First-principles data

formula  symmetry  system  theory  remark  result
Mg2Zn2SnPbO8  C2/m  on the lattice of Mg2Zn2SnGeO8  HSE12  -  calculated energy band gap 3.8 eV
In5GaSb6  C2  -  PBEsol  -  Voigt–Reuss–Hill shear modulus 21.73 GPa; E_VRH 55.98 GPa; polycrystalline Poisson's ratio ν (Hill average) 0.288; H_V (empirical estimate) 3.281 GPa; longitudinal wave speed c_L in a polycrystal 3.589 km/s; isotropic aggregate V_S 1.958 km/s
AlTaO4  C2/m  O-site vacancy, site 4i at 0.14 0 0.03, in the growth that favours it most  r²SCAN with HSE06 band edges  further charges may be stable  formation energy at the VBM for charge state +2 -5.31 eV; formation energy at the VBM for charge state +1 -1.44 eV; formation energy at the VBM for charge state 0 2.76 eV; formation energy at the VBM for charge state -1 7.85 eV
YIrGa  Pnma  -  r2SCAN  -  single-crystal elastic constant C44 63.4 GPa; single-crystal elastic constant C55 32.9 GPa; single-crystal elastic constant C66 16.6 GPa
CaGa4Al2  Cmcm  -  r2SCAN  -  worst-axis ρ_0λ 45.4 ×10⁻¹⁶ Ω m²
Sr2RuZnO6  C2/m  -  PBEsol  -  lowest zone-centre optic mode frequency (negative when imaginary) 61.76 cm⁻¹
ordered SnS0.4Te0.6  Cm  -2% biaxial strain in the (001) plane  r2SCAN  -  strain energy E_s -2.836 meV per atom; mean in-plane stress (negative in compression) -0.901 GPa
La2Pd4GaP3  P-4m2  -  r2SCAN  -  calculated energy band gap 0.0 eV
Rb2Ag2HgCl6  R-3m  -  r²SCAN+rVV10  -  energy above the ground-state hull 105 meV per atom; cohesive energy 2.74 eV atom⁻¹; density ρ 4.01 g/cm^3; formation energy E_f calculated with spin–orbit coupling (SOC) -1.225 eV atom⁻¹
TiNbN  P4/nmm  -  PBEsol  -  D(E) averaged from about 0.2 eV below to about 0.2 eV above E_F 0.522 states/eV per atom; Voigt–Reuss–Hill shear modulus 84.97 GPa; E_VRH 227.4 GPa; C11 357.5 GPa; C12 202.2 GPa; C13 153.1 GPa
Ag2VO2(PO4)  C2/m  hole-type charge carriers  HSE06 + SOC  The holes are so heavy that they may hop rather than move in bands, which the calculation assumes  Seebeck coefficient S at T = 300 K and doping concentration 1e+18 cm⁻³ 711 μV/K; Seebeck coefficient S at T = 300 K and doping concentration 1e+19 cm⁻³ 513 μV/K; Seebeck coefficient S at T = 300 K and doping concentration 1e+20 cm⁻³ 319 μV/K; Seebeck coefficient S at T = 300 K and doping concentration 1e+21 cm⁻³ 144 μV/K
Sc3Bi2Te  C2/m  -  r2SCAN  -  shear modulus 38 GPa; Young's modulus 96 GPa